Calculated properties

Compound & Symmetry & Method & Result \\
\hline
Cs2UO2(P2O7) & Pmmn & r2SCAN meta-GGA & energy above the hull (EAH) 0.0 meV/atom; atomization energy per atom 5.56 eV atom⁻¹; crystallographic density Dx 4.67 g/cm3; formation energy with SOC -2.766 eV atom⁻¹ \\
Fr2LiLaI6 & Fm-3m & r2SCAN+rVV10 & energy above the hull (EAH) 3 meV/atom; crystallographic density Dx 5.05 g/cm3; formation energy with SOC -1.674 eV atom⁻¹ \\